Simulation summary

a fit to the RPA's screening (on r2SCAN's bands) run on monoclinic InGaO3 finished: range-separation parameter of the model dielectric function = 1.41 Å⁻¹
a fit to the RPA's screening (on r2SCAN's bands) run on K6Mg3H4F8 (I-4m2, tetragonal) finished: range-separation parameter of the model dielectric function = 1.38 Å⁻¹